{"formula": "hexagonal CdHSF", "sg": "#186", "xc": "r²SCAN+rVV10", "volume of the conventional unit cell [Å³]": 154.2, "number of atoms in the cell": 8, "volume per atom [Å³]": 19.27}
{"formula": "rhombohedral In₄Al₃P₄Sb₃", "sg": "#160", "xc": "PBEsol", "volume of the conventional unit cell (hexagonal axes, Z = 3) [Å³]": 1130}
{"formula": "monoclinic CaCSbF", "sg": "#6", "xc": "r2SCAN", "volume of the conventional unit cell [Å³]": 1223, "number of atoms in the cell": 64}
{"formula": "RhAg2Cu3", "sg": "P3m1", "xc": "PBEsol", "volume of the conventional unit cell (6 atoms) [Å³]": 81.88}
{"formula": "tetragonal SbPCl₁₀", "sg": "#85", "xc": "r²SCAN+D4", "volume of the conventional unit cell [Å³]": 679.4, "number of atoms in the cell": 24}
{"formula": "alpha-quartz germanium dioxide", "sg": "#154", "xc": "HSE06", "volume of the conventional unit cell [Å³]": 126.7, "number of formula units Z": 3, "volume per atom [Å³]": 14.08}
{"formula": "rhombohedral Mg₆As₂PBr₃", "sg": "#155", "xc": "PBEsol", "volume of the conventional unit cell (hexagonal axes) [Å³]": 906.2, "number of atoms in the cell": 36, "volume per atom [Å³]": 25.17}
{"formula": "monoclinic ScGa₂Y₃N₆", "sg": "#8", "xc": "PET-MAD-S 1.6 (machine-learned potential)", "volume of the conventional unit cell [Å³]": 359.1, "number of atoms in the cell": 24}
{"formula": "CuScAsCl", "sg": "R3m", "xc": "PBE+D3(BJ)", "volume of the conventional unit cell (hexagonal axes) [Å³]": 264.0, "number of atoms in the cell": 12}
{"formula": "rhombohedral Au₄SeS", "sg": "#166", "xc": "r2SCAN", "remark": "doubtful: it relaxed to a cell whose proportions differ from the given one's by over 8%", "volume of the conventional unit cell (hexagonal axes) [Å³]": 696.2, "number of formula units Z": 6, "volume per atom [Å³]": 19.34}
{"formula": "triclinic C₁₁H₁₅AgCl₂N₂O₂", "sg": "#1", "xc": "MACE-MPA-0+D3(BJ) (machine-learned potential)", "volume of the conventional unit cell [Å³]": 348.7, "number of formula units Z": 1, "volume per atom [Å³]": 10.57}
{"formula": "CaPd2P2", "sg": "I4/mmm", "xc": "PBEsol", "volume of the conventional unit cell (Z = 2) [Å³]": 162.9}
{"formula": "A15 Mo₃Pt", "xc": "revTPSS", "volume of the conventional unit cell [Å³]": 122.3, "number of atoms in the cell": 8}
{"formula": "tetragonal ZrMnCo₂Ir₂Al₂", "sg": "#115", "xc": "r2SCAN", "volume of the conventional unit cell (8 atoms) [Å³]": 111.0}
{"formula": "tetragonal CaRu₂BSi₂", "sg": "#123", "xc": "r2SCAN", "volume of the conventional unit cell (Z = 1) [Å³]": 89.64}
{"formula": "tetragonal Ag₂ZnPbTe₄", "sg": "#82", "xc": "PBEsol", "volume of the conventional unit cell (Z = 2) [Å³]": 510.9}
{"formula": "TiCoCuAl", "sg": "P4mm", "xc": "RPBE", "volume of the conventional unit cell (Z = 1) [Å³]": 53.99}
{"formula": "monoclinic AgCu₄(AsO₄)₃", "sg": "#15", "xc": "r²SCAN+U", "volume of the conventional unit cell (80 atoms) [Å³]": 969.6}
{"formula": "orthorhombic Ta₄NbMo", "sg": "#38", "xc": "MACE-MPA-0 (machine-learned potential)", "volume of the conventional unit cell [Å³]": 213.1, "number of formula units Z": 2, "volume per atom [Å³]": 17.76}
{"formula": "triclinic SrCaNi(PO₄)₂", "sg": "#2", "xc": "r²SCAN+U", "volume of the conventional unit cell (26 atoms) [Å³]": 324.2}
{"formula": "Pt3Ni", "sg": "P4/mmm", "xc": "r2SCAN", "volume of the conventional unit cell [Å³]": 57.04, "number of formula units Z": 1}
{"formula": "Ba2PdAuP2", "sg": "Amm2", "xc": "r²SCAN+SOC", "volume of the conventional unit cell [Å³]": 300.4, "number of formula units Z": 2}
{"formula": "Pb2BiAsO6", "sg": "P4/mmm", "xc": "MACE-MPA-0 (machine-learned potential)", "volume of the conventional unit cell (10 atoms) [Å³]": 150.6}
{"formula": "LaBiO2", "sg": "R-3m", "xc": "r²SCAN+rVV10", "volume of the conventional unit cell (hexagonal axes) [Å³]": 251.2, "number of formula units Z": 3, "volume per atom [Å³]": 20.93}